Calculated properties

[r2SCAN+rVV10] orthorhombic Ba2MnHfSe5 [#36]: shear modulus G = 22.6 GPa, modulus of elasticity in tension = 57.7 GPa, ν = 0.28, D_calc = 5.96 g/cc, bulk modulus = 42.1 GPa, universal elastic anisotropy index = 0.54
[r2SCAN] tetragonal Sr2NiPt3Si4 [#115]: intraband plasma frequency = 4.69 eV, Fermi-surface rms average of vF = 5.80 ×10⁵ m/s, λ × ρ0 = 13.3 ×10⁻¹⁶ Ω m², minimum plasma energy ħω_p = 2.94 eV, largest principal value of ωp = 5.35 eV, electrical resistivity times electron mean free path (ρ·λ) for transport along the best axis = 9.90 ×10⁻¹⁶ Ω m²
[r2SCAN+rVV10] orthorhombic Ca11AlBi9 [#45]: cell volume per atom = 30.9 Å³/atom
[SevenNet-0 (machine-learned potential)] hexagonal Cu6AlGe [#187]: lowest zone-center optical phonon frequency (negative if imaginary) = 63.28 cm⁻¹
[r2SCAN] orthorhombic Na2BeSi2O6 [#43]: electron effective mass = 0.51 m₀
[r2SCAN+SOC] tetragonal Co3NiPt12 [#123]: magnetic hardness parameter √(K/(μ₀M_s²)) = 1.47, theoretical maximum energy product = 61 kJ/m³, spin magnetization μ₀M = 0.55 T
[LDA] TiRuCoGa [F-43m]: ΔHf = -0.65 eV/atom
[r2SCAN] orthorhombic Zr3NiPt2Zn2Al [#38]: resistivity × MFP, worst axis = 41.9 ×10⁻¹⁶ Ω m²
[r2SCAN] tetragonal TaFe2Ni [#123]: magnetic moment = 0.72 μB per atom
[r2SCAN+U] columbite CoNb2O6: root-mean-square displacement of Co along one axis at 0 K = 0.041 Å, root-mean-square displacement of Nb along one axis at 0 K = 0.032 Å, root-mean-square displacement of O along one axis at 0 K = 0.055 Å
[PBEsol] tetragonal ordered Hg0.2Zn0.8S [#82], neutral mercury vacancy (V(Hg)), 40-atom supercell, elemental reference states: formation energy = 2.92 eV
[r2SCAN+rVV10] orthorhombic Li2SrPaCl8 [#65]: electron effective mass = 10.00 m₀
[r2SCAN] HfNi2Si2 deposited on Si(001): interfacial energy γ = 1.29 J m-2
[r2SCAN] trigonal Mg6IrPt2 [#164]: L* value = 83, a* = 0.00, b* (CIELAB color) = 4, C* = 4
[r2SCAN] orthorhombic Ca3Ga2Al9 [#71]: calcium 3d density of states at the Fermi energy per eV per calcium atom = 0.29, gallium 4s density of states at the Fermi energy per eV per gallium atom = 0.10, gallium 4p density of states at the Fermi energy per eV per gallium atom = 0.17, aluminum 3p density of states at the Fermi energy per eV per aluminum atom = 0.24
[HSE06+SOC] monoclinic Hf3SnO8 [#3], negative charge carriers (e⁻): 600 K Seebeck coefficient when doped to 1e+18 carriers per cubic centimeter = -600 μV/K, 600 K Seebeck coefficient when doped to 1e+19 carriers per cubic centimeter = -403 μV/K, 600 K Seebeck coefficient when doped to 1e+20 carriers per cubic centimeter = -215 μV/K, 600 K Seebeck coefficient when doped to 1e+21 carriers per cubic centimeter = -83 μV/K